DFT results

Task: estimate the r²SCAN result for orthorhombic La3In3Al2 in Cmcm.
Answer: elastic constant C44 27.2 GPa, elastic constant C55 55.9 GPa and elastic constant C66 38.9 GPa

Q: What does r2SCAN+rVV10 give for tetragonal Cu3InTe4 in P-4m2?
A: The modulus of rigidity is 14 GPa and the Young modulus is 40 GPa.

Q: What does r2SCAN+rVV10 give for tetragonal AgInSe2(103) on top of tetragonal AgInS2(103), lattice match 3 (remark: not checked against measurements)?
A: The barrier height for holes going from AgInSe2 to AgInS2 is 0.26 eV and the barrier height for electrons going from AgInS2 to AgInSe2 is -0.19 eV.

Task: estimate the MACE-MPA-0 (machine-learned potential) result for Mg4IrNiIn2 in P-6m2 (on the lattice of Mg4IrPtIn2).
Answer: bulk modulus 60 GPa

Task: estimate the r²SCAN result for tetragonal SiS2(100) in I-4.
Answer: surface energy σ 0.25 J/m2

Q: What does r²SCAN give for tetragonal CeAgAsO in P4/nmm?
A: The real part of the relative permittivity at 633 nm is -5.3 and the imaginary part of the relative permittivity at 633 nm is 7.5.

Q: What does r²SCAN give for tetragonal FePt2Au in P4/mmm?
A: The calculated band gap including spin-orbit coupling is 0.00 eV.

Task: estimate the r2SCAN+rVV10 result for CuAu2GeTe4 in I-4.
Answer: bulk modulus 62 GPa